Computed values

Q: What does PBEsol give for tetragonal Li5PTe (space group P4/mmm, #123)?
A: The conventional cell volume is 117.1 Å³, the number of atoms in the cell is 7 and the volume per atom is 16.73 Å³.

Q: What does MS2 give for rhombohedral NaYSeTe (space group R3m, #160)?
A: The conventional cell volume (hexagonal axes, 12 atoms) is 339.1 Å³.

Task: estimate the PBEsol result for orthorhombic CoPd2Ni3GeSi5 (space group Pmm2, #25).
Answer: conventional cell volume 149.0 Å³ and number of formula units Z 1

Task: estimate the r2SCAN result for monoclinic Sc6Ge2CSe3 (space group C2/m, #12).
Answer: conventional cell volume (24 atoms) 467.8 Å³ and volume per atom 19.49 Å³

Task: estimate the r2SCAN+D3(BJ)-ATM result for monoclinic Na2LaSbTeS3 (space group Pm, #6).
Answer: conventional cell volume (Z = 1) 207.3 Å³

Task: estimate the LAK result for HfZrSi2O8 (space group Immm).
Answer: conventional cell volume 247.7 Å³ and number of formula units Z 2

Task: estimate the r2SCAN result for monoclinic Mg2SnSiN4 (space group C2, #5).
Answer: conventional cell volume (32 atoms) 388.7 Å³

Q: What does r2SCAN give for trigonal strontia (space group P-3m1, #164)?
A: The conventional cell volume is 239.8 Å³ and the number of formula units Z is 7.

Q: What does PBE give for hexagonal ReMn2 (space group P6_3/mmc, #194)?
A: The conventional cell volume is 143.4 Å³ and the number of atoms in the cell is 12.

Task: estimate the r2SCAN result for tetragonal Sr2HfNbO6 (space group P4/mmm, #123).
Answer: conventional cell volume (10 atoms) 135.7 Å³ and volume per atom 13.57 Å³

Q: What does MACE-MPA-0+D3(BJ) (machine-learned potential) give for tetragonal BaSrHfZrO6 (space group I-4, #82)?
A: The conventional cell volume is 288.2 Å³ and the number of formula units Z is 2.

Q: What does PBE+D3(BJ) give for monoclinic HfSnSe4 (space group P2/m, #10)?
A: The conventional cell volume is 150.9 Å³ and the number of formula units Z is 1.